First-principles data

With HSE06 hybrid DFT, we obtain for HfTaNbC3 (I4mm) a mean density of states in a window of roughly ±0.2 eV centred on EF of 0.262 states/eV per atom.
With r2SCAN meta-GGA, we obtain for Co2NiGa4 (I4/mmm) an average Bader charge of Co of -0.34 e, an average Bader charge of Ni of -0.40 e and an average Bader charge of Ga of 0.27 e.
Calculations on LaY2CuO6 (Pm) with DFT (PBEsol) yield an atomic volume of 13 Å3/atom.
With vdW-DF-C09, we obtain for InFeIr2 (Fm-3m) a calculated bandgap of 0.0 eV.
Calculations on Cd4Se3S (Pmn21) with r²SCAN+rVV10 yield an average vibrational frequency of the cadmium atoms of 99 cm⁻¹, an average vibrational frequency of the selenium atoms of 148 cm⁻¹ and an average vibrational frequency of the sulfur atoms of 247 cm⁻¹.
Calculations on a cubic calcium oxide (100)/cubic silicon(100) heterostructure with r²SCAN+rVV10 with HSE06 band edges yield a barrier height for holes going from CaO to Si of -3.29 eV and a barrier height for electrons going from Si to CaO of 0.905 eV.
With r²SCAN+U, we obtain for CsMnF4·2H2O (C2/c) (remark: without LO-TO splitting) a top zone-centre optical mode of 3464 cm⁻¹.
Calculations on Ni2VPO7 (Cm) (spins up-up-down) with DFT (PBEsol) yield a magnetic moment of 0.1 Bohr magnetons per atom.
Calculations on MgZn4S3Se2 (R3m) (+2.4% uniaxial deformation along [1-100]) with r2SCAN meta-GGA (remark: without LO-TO splitting) yield a top zone-centre optical mode of 382 cm⁻¹.
With r²SCAN+rVV10, we obtain for hexagonal indium nitride (0001)A on top of tetragonal barium triselenide (100) a W_sep of 1.33 J/m^2, a minimum interfacial distance of 1.81 Å and an interfacial dipole of -0.33 eV.
Calculations on Ba2LaFe2O6F (P4/nmm) with r²SCAN+U yield an atomic volume of 14 Å3/atom.
Calculations on Sr2CrOsO6 (R-3) with r2SCAN meta-GGA yield a Curie point Tc of 546 K, a mean-field transition temperature TMF of 773 K, a Weiss temperature θW of -857 K and a bandwidth of the spin-wave dispersion of 162 meV. Experiment gives it a Curie temperature of 725 K.
With r²SCAN+rVV10, we obtain for melt-quenched amorphous Ge29Ga14Se40Te17 (remark: a learned potential made the glass; its conductivities tend to be high) a minimum thermal conductivity κ_min at 300 K from the Cahill model of 0.33 W m-1 K-1, a Cahill–Pohl κ_min in the high-temperature limit of 0.33 W m-1 K-1, a longitudinal sound velocity of 2.65 km s⁻¹ and a shear wave speed of 1.48 km s⁻¹.
Calculations on gallium nitride/In0.125Al0.875N grown on GaN(0001) with HSE06 with spin–orbit coupling yield a barrier height for electrons going from GaN to In0.125Al0.875N of 0.652 eV, a calculated energy gap of GaN of 3.223 eV and a calculated energy gap of In0.125Al0.875N of 4.338 eV.
With r²SCAN+rVV10, we obtain for Ca2LaInTe4 (P2/m) (absolute temperature 300 K) a median mean free path Λ of thermal energy carriers of 23 nm, a median speed of heat-carrying phonons of 1.5 km s⁻¹ and a median phonon lifetime (heat-carrying modes) of 12 ps.
Calculations on the (1 0 1) facet of Ti3Cu4 (I4/mmm) (top layer Cu, then Ti) with r2SCAN meta-GGA yield an E_vac − EF of 3.9 eV.
With r2SCAN meta-GGA, we obtain for Y3Au4Si4 (Immm) an ωp of 2.81 eV, a √⟨v_F²⟩ of 5.43 ×10⁵ m/s, a ρ·λ of 37.8 ×10⁻¹⁶ Ω m², a ħω_p,min of 2.06 eV, a largest principal plasma frequency of 3.89 eV and a resistivity–mean free path product along the best axis of 22.0 ×10⁻¹⁶ Ω m².
Calculations on Tl2SeCl6 (Fm-3m) with r²SCAN+rVV10 yield an electron density-of-states effective mass of 1.4 mₑ, a conduction band effective density of states Nc at 300 K of 4.1e+19 per cm³, a ΔE to next CB of 1.02 eV, a hole mass of 3.0 mₑ, a density-of-states mass md* for holes of 10 mₑ and an effective density of states at the valence band edge at 300 K of 8e+20 per cm³.
Calculations on valence-band holes in Cu2CdSnSeS3 (Cm) with HSE06 with spin–orbit coupling yield a peak τ-scaled power factor σS²/τ at 300 K of 15 ×10¹⁰ W/(m K² s), a peak τ-scaled power factor σS²/τ at 600 K of 41 ×10¹⁰ W/(m K² s) and a peak τ-scaled power factor σS²/τ at 900 K of 70 ×10¹⁰ W/(m K² s).
With r2SCAN meta-GGA, we obtain for Sr2TmRuO6 (P21/c) an atomic volume of 13 Å3/atom.
Calculations on CeAl2PuO6 (C2) with r²SCAN+U shifted to the HSE06 gap yield a n(0) of 2.07, an optical permittivity ε_opt of 4.27, an index of refraction at 589 nm of 2.14, a Δn (long-wavelength limit) of 0.040, a 589 nm birefringence of 0.063 and a direct-transition absorption onset at α = 1 × 10⁴ cm⁻¹ of 2.69 eV.
With sX-LDA, we obtain for C2ZnN2 (I-42d) (at p = 8 GPa) a calculated Eg^dir of 6.528 eV.
With HSE06 hybrid DFT, we obtain for Sr3ZnSi2 (P21/c) a calculated Eg (direct) of 1.03 eV and a calculated electronic band gap Eg with SOC included of 1.03 eV.
With r²SCAN+U, we obtain for Co2FePaO6 (R3) a CBM effective mass of 11.00 mₑ.
Calculations on holes in Al6C3N2 (R-3m) with HSE06 with spin–orbit coupling yield a peak τ-scaled power factor σS²/τ at 300 K of 11 ×10¹⁰ W/(m K² s), a peak τ-scaled power factor σS²/τ at 600 K of 21 ×10¹⁰ W/(m K² s) and a peak τ-scaled power factor σS²/τ at 900 K of 31 ×10¹⁰ W/(m K² s).
With r2SCAN meta-GGA, we obtain for Ca2Pd3AuAs4 (P-4m2) a spectral extent of optical hyperbolicity of 0.00 eV and an average interband ε₂ between 800 and 2500 nm of 40.
Calculations on TiNiRhIn (I-4m2) with r2SCAN meta-GGA yield a modulus of elasticity in shear of 57.7 GPa, a Young's modulus of 156 GPa, a ν of 0.35, a ρ of 9.10 g/cm³, a bulk modulus of 177 GPa and an elastic anisotropy index Aᵁ of 1.9.
Calculations on V5W2Mo4 (C2/m) with r2SCAN meta-GGA yield a V 3d projected DOS at the Fermi level (states/eV per V atom) of 0.86, a W 5d projected DOS at the Fermi level (states/eV per W atom) of 0.35 and a Mo 4d projected DOS at the Fermi level (states/eV per Mo atom) of 0.36.
Calculations on Ba2B10O17 (P-1) with r2SCAN meta-GGA yield an electron Fröhlich coupling constant of 3.11, an Eb (electron polaron) of 191 meV, a Fröhlich polaron coupling constant for holes of 9.78 and an average LO phonon energy of 59 meV.
With r²SCAN+rVV10, we obtain for amorphous Al65Ti19Sr16 oxide (remark: a learned potential made the glass) a mass density of 3.50 g/cm³.
Calculations on melt-quenched amorphous Ga15Ge25Se60 with r²SCAN+rVV10 (remark: a learned potential made the glass) yield an isochoric specific heat capacity from harmonic phonons at 100 K of 0.223 J/g·K, an isochoric specific heat capacity from harmonic phonons at 150 K of 0.269 J/g·K, an isochoric specific heat capacity from harmonic phonons at 200 K of 0.292 J/g·K, an isochoric specific heat capacity from harmonic phonons at 250 K of 0.304 J/g·K, an isochoric specific heat capacity from harmonic phonons at 300 K of 0.311 J/g·K and an isochoric specific heat capacity from harmonic phonons at 400 K of 0.318 J/g·K.
Calculations on BaSrRhP (Amm2) with r²SCAN+rVV10 yield a solar-weighted absorptance of an optically thick sample of 57 %, a visible light transmission (VLT) through a 10 nm film of 27 %, a spectral extent of optical hyperbolicity of 0.00 eV and an average interband ε₂ between 800 and 2500 nm of 6.9.